First-principles data

AgCu₂Sn (Pmn2₁) | PET-OMAD-S (machine-learned potential) | unit-cell volume (Z = 2) 122.3 Å³
Sr2Fe2O5 (Ima2) | r2SCAN | volume of the conventional unit cell 484.9 Å³ | number of atoms in the cell 36
ZrIBr₂ (Cmcm) | vdW-DF2 | cell volume V 581.8 Å³ | number of formula units Z 4
rhombohedral antimony | PBEsol | cell volume V (hexagonal axes, 6 atoms) 178.8 Å³
Ti₅NbC₃N₃ (P3m1) | MACE-MPA-0 (machine-learned potential) | unit cell volume (Z = 1) 120.3 Å³ | volume per atom 10.03 Å³
CsCrH₃ (I4/mcm) | r²SCAN+rVV10 | cell volume V 318.2 Å³ | number of atoms in the cell 20
Ca₃Co₂O₆ (C2/c) | r²SCAN+U | cell volume 492.8 Å³ | number of formula units Z 4
AgZn₂AlS₄ (I4̄2m) | r²SCAN+rVV10 | unit cell volume (16 atoms) 322.2 Å³ | volume per atom 20.14 Å³
LiNiF3 (R3c) | r²SCAN+U | unit cell volume (hexagonal axes) 301.2 Å³ | number of atoms in the cell 30
NF₃ (nitrogen trifluoride) (Fd3̄) | rev-vdW-DF2 | conventional cell volume (Z = 32) 2349 Å³
Rb₂SmTbO₄ (P2/m) | r2SCAN | unit-cell volume 141.8 Å³ | number of atoms in the cell 8
Cs₂Cd₂SnTe₄ (C2/m) | r²SCAN+rVV10 | conventional cell volume (Z = 2) 677.7 Å³